With DFT (r2SCAN), we obtain for Al2 As3 Ga2 Sb1 (No. 5) (-3% biaxial strain in the (001) plane) a lowest zone-center optical phonon frequency (negative if imaginary) of 77.07 cm^-1.
Calculations on scheelite LuVO₄ (+4.5% shear strain between [100] and [001]) with DFT (r2SCAN) yield a lowest zone-center optical phonon frequency (negative if imaginary) of 109.4 cm^-1, an average high-frequency dielectric constant of 4.852 and a long-wavelength index of refraction (isotropic average) of 2.203.
Calculations on Cu1 In4 Rh3 (No. 123) with DFT (PBEsol) yield a lowest zone-center optical phonon frequency (negative if imaginary) of 59.62 cm^-1.
Calculations on ScRhNi2 (P4/mmm) (on the lattice of ScRhPt2) with DFT (PBEsol) yield a lowest zone-center optical phonon frequency (negative if imaginary) of 94.13 cm^-1.
With rVV10, we obtain for HgGeS (P3m1) (-2.4% biaxial strain in the (0001) plane) a lowest zone-center optical phonon frequency (negative if imaginary) of 19.85 cm^-1.
With DFT (r2SCAN), we obtain for C1 Co2 Ru1 Sc1 (No. 123) (+2% biaxial strain in the (001) plane) a lowest zone-center optical phonon frequency (negative if imaginary) of 149.2 cm^-1.
Calculations on Ca4 Ga3 Li1 N6 (No. 229) with DFT (r2SCAN) yield a lowest zone-center optical phonon frequency (negative if imaginary) of -137.1 cm^-1.
Calculations on Ag1 Al1 Mg1 Ni1 (No. 216) with DFT-LDA yield a lowest zone-center optical phonon frequency (negative if imaginary) of 119.8 cm^-1.